Calculations on Zr8C5 (R-3m, rhombohedral) with r²SCAN yield an intermediate-to-maximum principal plasma frequency ratio of 1, an α_sol (flat surface) of 51 %, a luminous transmittance in daylight (10 nm film) of 37 %, a plasmonic quality factor −ε_1/ε_2 at 633 nm of 0.00, a R at 633 nm of 45 % and a ΔR between polarizations at 633 nm of 6 points.

With r²SCAN, we obtain for Pr2SnSb4 (Immm, orthorhombic) an intermediate-to-maximum principal plasma frequency ratio of 0.97, an α_sol (flat surface) of 43 %, a luminous transmittance in daylight (10 nm film) of 27 %, a plasmonic quality factor −ε_1/ε_2 at 633 nm of 0.00, a R at 633 nm of 51 % and a ΔR between polarizations at 633 nm of 4 points.

Calculations on Fe4Ir (R-3m, rhombohedral) with r²SCAN+rVV10 yield an intermediate-to-maximum principal plasma frequency ratio of 0.98, an α_sol (flat surface) of 38 %, a luminous transmittance in daylight (10 nm film) of 23 %, a plasmonic quality factor −ε_1/ε_2 at 633 nm of 0.24, a R at 633 nm of 60 % and a ΔR between polarizations at 633 nm of 0 points.